First-principles data

- monoclinic CoNi2RhIr [P2_1/m]: r2SCAN + SOC orbital moment μL of Co for b-axis magnetisation 0.079 μB
- Cu3Au-type MnPt3: r2SCAN + SOC orbital moment μL of Mn for spins parallel to the a axis 0.009 μB, orbital moment μL of Pt for spins parallel to the a axis 0.009 μB
- orthorhombic ScCoIr [Imma]: r2SCAN + SOC Co orbital moment for magnetization along the c axis 0.088 μB
- V6CrAl [Pm-3]: r2SCAN + SOC orbital moment μL of V for spins parallel to the a axis -0.003 μB, orbital moment μL of Cr for spins parallel to the a axis -0.018 μB
- tetragonal Fe8Ni [I4/mmm]: r2SCAN + SOC Ni orbital moment for magnetization along the c axis 0.060 μB, orbital moment μL of Ni for spins parallel to the a axis 0.059 μB
- cubic FeRuRhGa [F-43m]: r2SCAN + SOC orbital moment μL of Fe for spins parallel to the a axis 0.052 μB, orbital moment μL of Ru for spins parallel to the a axis -0.006 μB, orbital moment μL of Rh for spins parallel to the a axis 0.018 μB
- cubic Ba2MnNbS6 [Fm-3m]: r2SCAN + SOC Nb orbital moment for magnetization along the c axis -0.006 μB, orbital moment μL of Nb for spins parallel to the a axis 0.000 μB
- orthorhombic Y2CoP [Amm2]: r2SCAN + SOC orbital moment μL of Co for b-axis magnetisation 0.068 μB
- cubic Mn4Ir7Ge6 [Im-3m]: r2SCAN + SOC orbital moment μL of Mn for spins parallel to the a axis 0.024 μB, orbital moment μL of Ge for spins parallel to the a axis 0.002 μB
- tetragonal ScMnFeC2 [I-4m2]: r2SCAN + SOC Sc orbital moment for magnetization along the c axis 0.000 μB, orbital moment μL of Fe for spins parallel to the a axis 0.025 μB
- orthorhombic VWCoIr [Pmmm]: r2SCAN + SOC Co orbital moment for magnetization along the c axis 0.065 μB
- YMo2Fe2 [I4/mmm]: r2SCAN + SOC Fe orbital moment for magnetization along the c axis 0.027 μB
- tetragonal NiPd2Cu3 [P4/mmm]: r2SCAN + SOC Ni orbital moment for magnetization along the c axis 0.065 μB, orbital moment μL of Ni for spins parallel to the a axis 0.060 μB
- FeB2 [Pmmn]: r2SCAN + SOC orbital moment μL of Fe for spins parallel to the a axis 0.003 μB, orbital moment μL of Fe for b-axis magnetisation 0.003 μB
- rhombohedral GaCr3VSe8 [R3m]: r2SCAN + SOC V orbital moment for magnetization along the c axis -0.032 μB, orbital moment μL of V for spins parallel to the a axis -0.042 μB
- tetragonal VNi4Pt3 [I4/mmm]: r2SCAN + SOC orbital moment μL of V for spins parallel to the a axis -0.008 μB
- cubic Y12Fe6Sn [Im-3]: r2SCAN + SOC orbital moment μL of Y for spins parallel to the a axis -0.003 μB, orbital moment μL of Fe for spins parallel to the a axis 0.040 μB
- tetragonal BaCoZnP [P4/nmm]: r2SCAN + SOC Co orbital moment for magnetization along the c axis 0.005 μB
- Na3MoCl6 [P-31c]: r2SCAN + SOC Mo orbital moment for magnetization along the c axis -0.055 μB, Mo orbital moment for magnetization along [1 −1 0] -0.055 μB
- cubic ScFe4In [F-43m]: r2SCAN + SOC orbital moment μL of Sc for spins parallel to the a axis -0.006 μB, orbital moment μL of Fe for spins parallel to the a axis 0.041 μB
- YMn2Se4 [Cmcm]: r2SCAN + SOC orbital moment μL of Y for spins parallel to the a axis -0.002 μB, Y orbital moment for magnetization along the c axis -0.002 μB
- tetragonal V4CoRh4 [I4/mmm]: r2SCAN + SOC V orbital moment for magnetization along the c axis -0.004 μB, Co orbital moment for magnetization along the c axis 0.060 μB, Rh orbital moment for magnetization along the c axis 0.008 μB, orbital moment μL of V for spins parallel to the a axis -0.009 μB, orbital moment μL of Co for spins parallel to the a axis 0.049 μB, orbital moment μL of Rh for spins parallel to the a axis 0.004 μB
- tetragonal V3Cr2Ni [P4/mmm]: r2SCAN + SOC Cr orbital moment for magnetization along the c axis -0.008 μB
- tetragonal Cr2CoIr [P4/mmm]: r2SCAN + SOC Cr orbital moment for magnetization along the c axis -0.008 μB, Co orbital moment for magnetization along the c axis 0.088 μB